MoSe3 (C2, #5) / r2SCAN+rVV10 / conventional cell volume 2288 Å³ / number of formula units Z 24 / volume per atom 23.83 Å³